| crystal | space group | method | magnetic moment [μB per atom] |
|---|---|---|---|
| Tc2Re2ZrHf | #160 | r2SCAN | 0.00 |